First-principles data

Formula, Space group, Method, Remark, Result
cerium antimonide CeSb5, #12, r2SCAN, -, conventional cell volume (Z = 2) 342.2 Å³; volume per atom 28.52 Å³
Co6Zn3Si2Ge, Cmmm, PBEsol, doubtful: it relaxed to a cell whose proportions differ from the given one's by over 8%, unit cell volume (24 atoms) 263.9 Å³; volume per atom 11.00 Å³